Computed values

crystal & space group & method & result \\
\hline
AgCl$_{3}$CsTl & P2$_{1}$/m & r²SCAN+rVV10 & cell volume V 411.6 Å³; number of formula units Z 2 \\
AlGa$_{2}$P$_{2}$Sb & I$\bar{4}$m2 & PBEsol & cell volume 273.5 Å³; number of atoms in the cell 12 \\